DFT-PBEsol gives Ga2PSb in C2/m a cell volume V of 157.6 Å³, a number of formula units Z of 2 and a volume per atom of 19.70 Å³.
DFT (r2SCAN) predicts that scandium nickel borocarbide (ScNi2B2C) in No. 139 has a cell volume V of 120.3 Å³, a number of formula units Z of 2 and a volume per atom of 10.02 Å³.
DFT (r2SCAN) predicts that KCuS in No. 62 has a cell volume V (Z = 4) of 352.8 Å³.
EAM (force field) gives AuNi4 in No. 71 a cell volume V (Z = 2) of 121.6 Å³.
DFT (r2SCAN) gives VMn2GeC in No. 63 a cell volume V (Z = 4) of 235.4 Å³.
DFT (r2SCAN) gives Pb5SnS6 in No. 12 a cell volume V of 631.7 Å³ and a number of atoms in the cell of 24.
revTPSS predicts that Na2GeBrCl3 in Amm2 has a cell volume V (Z = 2) of 359.5 Å³.
DFT-PBEsol gives Hf3SiO8 in No. 71 a cell volume V (Z = 2) of 267.4 Å³.
rev-vdW-DF2 predicts that WMo3Te8 in Pmm2 has a cell volume V (12 atoms) of 304.6 Å³.
DFT-PBE gives SrCa2CrO5 in No. 140 a cell volume V of 491.8 Å³ and a number of formula units Z of 4.
DFT (r2SCAN) gives LiGe2N3 in No. 36 a cell volume V (Z = 4) of 264.5 Å³.
MS-B86bl predicts that Mg4In2AsPN8 in No. 6 has a cell volume V (16 atoms) of 202.1 Å³.
PET-OMat-S (machine-learned potential) predicts that Sc6CuTeSe in No. 189 has a cell volume V of 379.3 Å³, a number of atoms in the cell of 18 and a volume per atom of 21.07 Å³.
r2SCAN+rVV10 gives AgMg2AlTe4 in No. 121 a cell volume V (Z = 2) of 508.8 Å³ and a volume per atom of 31.80 Å³.
rVV10 gives Hf2ZrS2Se2Te2 in C2 a cell volume V of 494.5 Å³ and a number of atoms in the cell of 18.
DFT (r2SCAN) gives LiMg2Pd in No. 225 a cell volume V (Z = 4) of 268.0 Å³.